Q: What does r2SCAN+rVV10 give for orthorhombic PtF4(100) grown on 1:2 ordered perovskite Ba3MgNb2O9(0001)?
A: The work of separation (WoS) is 1.26 J/m2, the shortest nearest-neighbour distance across the interface is 2.04 Å and the interface dipole potential is 5.60 eV.

Task: estimate the DFT-HSE06 result for SrCdAsF (P4/nmm).
Answer: computed energy band gap 1.63 eV

Task: estimate the r2SCAN+rVV10 result for MnGeS3 (#14).
Answer: average phonon frequency of the Mn atoms 147 1/cm, average phonon frequency of the Ge atoms 210 1/cm and average phonon frequency of the S atoms 246 1/cm

Task: estimate the DFT-r2SCAN result for ordered Hf0.75Ti0.25O2 (#2).
Answer: K/G 2.18, longitudinal sound velocity 5.90 km/s, transverse speed of sound 3.15 km/s, mean sound speed 3.52 km/s, Debye temperature 469 K and minimum lattice thermal conductivity 1.4 W m-1 K-1

Task: estimate the DFT-r2SCAN result for Pd3Bi (#139).
Answer: nearest-neighbour bond length d(Pd–Bi) 2.90 Å and nearest-neighbour spacing d(Pd–Pd) 2.90 Å

Task: estimate the r2SCAN+rVV10 result for C15H13NO5S (#2).
Answer: magnitude of the S quadrupole coupling constant 30.6 MHz and S NQR frequency ν_NQR (highest line) 15.4 MHz

Q: What does PET-OMAD-S (machine-learned potential) give for ordered Mg0.5Cd0.25Zn0.25Se0.75S0.25 (#8)?
A: The incompressibility is 53 GPa.

Task: estimate the DFT-r2SCAN result for CsSi(P2O7)F (#4).
Answer: single-crystal elastic constant C46 0.0 GPa

Task: estimate the DFT-r2SCAN result for SrCa3Mg3 (#65).
Answer: ratio of absorption cross-section to particle volume for a small sphere suspended in water at wavelengths of 400 to 700 nm 44 μm²/μm³ and ratio of absorption cross-section to particle volume for a small sphere suspended in water at wavelengths of 700 to 1350 nm 5.8 μm²/μm³

Task: estimate the DFT-r2SCAN result for HfFeAuSi2 (#119).
Answer: D(E) averaged from about 0.2 eV below to about 0.2 eV above EF 0.510 states/eV per atom, G_Hill 77.70 GPa, Young's modulus E in the Hill approximation 204.7 GPa, single-crystal elastic constant C11 271.7 GPa, single-crystal elastic constant C12 148.4 GPa and single-crystal elastic constant C13 127.9 GPa

Task: estimate the DFT-r2SCAN result for Sr3Mg3Sb4 (#220).
Answer: V/N 30.5 Å³ per atom

Task: estimate the optPBE-vdW result for Mg2Y3 (#123).
Answer: formation energy per atom -0.07 eV atom⁻¹

Task: estimate the DFT-r2SCAN result for CaY2Pd (#123).
Answer: Vzz at the Pd nucleus 0.43 ×10²¹ V/m², asymmetry parameter of the electric field gradient at Pd 0.00, magnitude of the Pd quadrupole coupling constant 6.89 MHz and Pd NQR frequency ν_NQR (highest line) 2.07 MHz

Task: estimate the r2SCAN+U result for mawbyite (PbFe2(AsO4)2(OH)2).
Answer: magnetic moment 0.00 μB per atom

Q: What does DFT-r2SCAN give for Heusler ScNi2Sn (#225)?
A: The total e–ph coupling constant is 0.49, the share of the total EPC constant due to the three lowest-frequency phonon branches is 56 %, the superconducting transition temperature is 0.85 K, the superconducting critical temperature Tc (anisotropic calculation) is 1.0 K, the McMillan Tc is 0.94 K and the Tc^AD is 0.96 K.

Task: estimate the HSE06+SOC result for CB electrons in Na2PdP2O7 (#15) (remark: The electrons are so heavy that they may hop rather than move in bands, which the calculation assumes).
Answer: Seebeck coefficient α for a doping density of 1e+18/cm³ at 600 K -759 uV/K, Seebeck coefficient α for a doping density of 1e+19/cm³ at 600 K -560 uV/K, Seebeck coefficient α for a doping density of 1e+20/cm³ at 600 K -361 uV/K and Seebeck coefficient α for a doping density of 1e+21/cm³ at 600 K -156 uV/K

Q: What does r2SCAN+SOC give for Mn5Ir (#65)?
A: The m_orb(Ir) for M ∥ a is 0.025 μ_B.

Q: What does DFT-r2SCAN give for Cs2LuYSi2S8 (#1)?
A: The incompressibility is 27 GPa.

Q: What does r2SCAN with HSE06 band edges give for the Ni_In defect in ordered In0.5Al0.5N (#122)?
A: The ZPL (e⁻ capture at q = +1) is 2.00 eV, the E_rel (e⁻ capture at q = +1) is 0.42 eV, the average phonon energy ⟨ħω⟩ for electron trapping at a defect of charge +1 is 72 meV, the lower-bound Huang-Rhys factor for capture of an electron by the defect with charge +1 is 5.8, the classical ΔEb for nonradiative electron capture at charge +1 is 1.51 eV and the free-to-bound emission peak (radiative electron capture, initial q = +1) is 1.59 eV.

Task: estimate the DFT-r2SCAN result for LaRh6Ge3Sb (#187).
Answer: average Bader volume per La atom 20.0 Å³, average Bader volume per Rh atom 17.2 Å³, average Bader volume per Ge atom 14.3 Å³ and average Bader volume per Sb atom 15.1 Å³

Task: estimate the SevenNet-0+D3(BJ) (machine-learned potential) result for AgH4C2N3Se2 (#14).
Answer: formation energy per atom -0.12 eV atom⁻¹

Q: What does DFT-r2SCAN give for ZnMnGa4S8 (#5) (temp. 300 K)?
A: The median phonon MFP for thermal transport is 140 nm, the median group velocity of heat-carrying phonons is 2.7 km/s and the median relaxation time of heat-carrying phonons is 48 ps.

Task: estimate the DFT (LDA) result for the Re_Fe defect in linzhiite (iron disilicide) (1-in-8 replacement).
Answer: D(E) averaged from about 0.4 eV below to about 0.4 eV above EF 0.349 states/eV per atom

Q: What does DFT-r2SCAN give for Rb4MgPu3O12 (#229)?
A: The m(Pu) is 2.02 μ_B.